Formula, Method, Remark, Result
"trigonal Ti2O (0001)/trigonal SrMg2As2 (10-11), fit 3", r2SCAN+rVV10, this method failed a lab check: work of separation, work of separation 1.58 J/m2
"Pm-3m YZn(110) on I-42d CaGeN2(110), fit 3", r2SCAN+rVV10, this method failed a lab check: work of separation, work of separation 2.14 J/m2
P6/mmm TaB2(0001) on Pm-3m ZrRh3(111), r2SCAN+rVV10, -, work of separation 5.47 J/m2; shortest film–substrate distance 2.46 angstrom; V_CPD 0.37 eV
orthorhombic Au2O3 (110)/tetragonal HgCdTe2 (100) [zincblende (110)], r2SCAN+rVV10, -, work of separation 2.44 J/m2; shortest film–substrate distance 1.87 angstrom; interface dipole (ID) 1.48 eV